When NaSr₃TaS₆ (No. 167) is calculated with DFT (r2SCAN), the E(VB) − E(VB−1) is 0.00 eV.